Computed values

At the GGA-PBEsol level, W3Cu2Al4 (C2/m) shows a volume of the conventional unit cell (Z = 2) of 255.8 Å³ and a volume per atom of 14.21 Å³.
According to PBEsol+D3(BJ), orthorhombic S1 Sn3 (#25) has a volume of the conventional unit cell of 99.38 Å³ and a number of formula units Z of 1.
According to r²SCAN, monoclinic Ni1 Si1 Sr2 (#11) has a volume of the conventional unit cell (Z = 2) of 215.9 Å³.
According to MACE-MPA-0 (a learned potential that was trained on PBE), at its own relaxed structure and not DFT's, orthorhombic potassium cyanide (#59) has a volume of the conventional unit cell of 138.3 Å³, a number of atoms in the cell of 6 and a volume per atom of 23.05 Å³.
According to r2SCAN+rVV10, Ba6AuAs2N (P21/c) has a volume of the conventional unit cell of 698.4 Å³, a number of atoms in the cell of 20 and a volume per atom of 34.92 Å³.
At the MACE-MPA-0 (machine-learned potential) level, Sr2TiPbO6 (P4/mmm) shows a volume of the conventional unit cell (10 atoms) of 140.0 Å³.
According to vdW-DF2, PbGe8Si3 (P3m1) has a volume of the conventional unit cell of 319.4 Å³ and a number of formula units Z of 1.
According to HSE06+D3, triclinic Ag1 Al1 P2 S5 Se1 (#1) has a volume of the conventional unit cell (10 atoms) of 210.9 Å³.
At the r2SCAN+rVV10 level, tetragonal Au2 Bi1 Y2 (#127) shows a volume of the conventional unit cell of 241.2 Å³ and a number of formula units Z of 2.
At the r2SCAN+D3(BJ)-ATM level, monoclinic Br3 Li1 Sn1 (#11) shows a volume of the conventional unit cell (Z = 2) of 309.3 Å³.
At the HSE level, orthorhombic potassium triniobate (#59) shows a volume of the conventional unit cell of 373.7 Å³, a number of formula units Z of 2 and a volume per atom of 15.57 Å³.
According to r2SCAN+D3(BJ), HfSeTe (P3m1) has a volume of the conventional unit cell of 83.75 Å³, a number of formula units Z of 1 and a volume per atom of 27.92 Å³.
According to MACE-MPA-0 (machine-learned potential), monoclinic Co2 Fe1 Ni3 (#10) has a volume of the conventional unit cell of 66.77 Å³, a number of formula units Z of 1 and a volume per atom of 11.13 Å³.
According to rigid-ion Morse (force field), rhombohedral scandium aluminate (#161) has a volume of the conventional unit cell (hexagonal axes, 30 atoms) of 301.2 Å³.
According to GGA-PBE, orthorhombic B2 Cr2 Si3 V2 (#65) has a volume of the conventional unit cell of 193.7 Å³ and a number of formula units Z of 2.
According to GGA-PBEsol, monoclinic C1 Hf2 O2 Zr4 (#12) has a volume of the conventional unit cell (18 atoms) of 281.0 Å³.
According to r²SCAN, rocksalt zirconium monosulfide (#225) has a volume of the conventional unit cell of 142.6 Å³ and a number of formula units Z of 4.
According to GGA-PBEsol, cubic indium phosphide (#216) has a volume of the conventional unit cell (8 atoms) of 203.1 Å³.
According to GGA-PBE, hexagonal magnesium sulfide (#186) has a volume of the conventional unit cell of 369.9 Å³, a number of atoms in the cell of 16 and a volume per atom of 23.12 Å³.
At the GGA-PBE level, cubic Ga4 N3 Sb1 (#215) shows a volume of the conventional unit cell of 126.4 Å³, a number of formula units Z of 1 and a volume per atom of 15.80 Å³.
At the HSE06+D3 level, orthorhombic Br1 C1 N1 O1 (#36) shows a volume of the conventional unit cell (Z = 4) of 308.6 Å³.
According to r2SCAN+rVV10, LaSnI5 (Cmcm) has a volume of the conventional unit cell of 1225 Å³ and a number of atoms in the cell of 28.
At the LDA level, tetragonal Al1 Ti2 Zr3 (#123) shows a volume of the conventional unit cell of 112.7 Å³ and a number of atoms in the cell of 6.
At the r²SCAN level, LaCu3O6 (P-3m1) shows a volume of the conventional unit cell (20 atoms) of 255.0 Å³.